Simulation summary

## orthorhombic AcAsO2Ti (Cmcm, No. 63), for T = 600 K
r2SCAN results
remark: metallic, and in good metals electrons carry most of the heat; the lattice part leaves out scattering by electrons, so may be too high
lattice thermal conductivity within one 100 nm grain (a): 1.6 W/(m K)
lattice thermal conductivity within one 100 nm grain (b): 1.3 W/(m K)
lattice thermal conductivity within one 100 nm grain (c): 1.6 W/(m K)

## perovskite potassium copper trifluoride (I4/mcm, No. 140), for T = 300 K
r2SCAN results
lattice thermal conductivity within one 100 nm grain (a): 1.6 W/(m K)
lattice thermal conductivity within one 100 nm grain (b): 1.6 W/(m K)
lattice thermal conductivity within one 100 nm grain (c): 2.4 W/(m K)

## orthorhombic AsO5P (P2_12_12_1, No. 19), for T = 600 K
r2SCAN results
lattice thermal conductivity within one 100 nm grain (a): 5.7 W/(m K)
lattice thermal conductivity within one 100 nm grain (b): 2.2 W/(m K)
lattice thermal conductivity within one 100 nm grain (c): 2.8 W/(m K)

## yavapaiite-type BaGeO8P2, for T = 300 K
r2SCAN results
lattice thermal conductivity within one 100 nm grain (a): 2.4 W/(m K)
lattice thermal conductivity within one 100 nm grain (b): 4.3 W/(m K)
lattice thermal conductivity within one 100 nm grain (c): 1.7 W/(m K)

## VSbO4 (I41md), at 300 K
r2SCAN results
lattice thermal conductivity within one 100 nm grain (a): 14 W/(m K)
lattice thermal conductivity within one 100 nm grain (b): 14 W/(m K)
lattice thermal conductivity within one 100 nm grain (c): 16 W/(m K)

## M'-fergusonite holmium orthotantalate, for T = 600 K
r2SCAN results
lattice thermal conductivity within one 100 nm grain (a): 3.2 W/(m K)
lattice thermal conductivity within one 100 nm grain (b): 2.3 W/(m K)
lattice thermal conductivity within one 100 nm grain (c): 3.2 W/(m K)

## monoclinic O19Os4Sr7 (C2/m, No. 12), for T = 300 K
r2SCAN results
lattice thermal conductivity within one 100 nm grain (a): 1.2 W/(m K)
lattice thermal conductivity within one 100 nm grain (b): 1.9 W/(m K)
lattice thermal conductivity within one 100 nm grain (c): 1.4 W/(m K)

## monoclinic Al2Se3 (aluminium selenide) (Cc, No. 9), for T = 600 K
r²SCAN+rVV10 results
lattice thermal conductivity within one 100 nm grain (a): 2.4 W/(m K)
lattice thermal conductivity within one 100 nm grain (b): 2.0 W/(m K)
lattice thermal conductivity within one 100 nm grain (c): 2.6 W/(m K)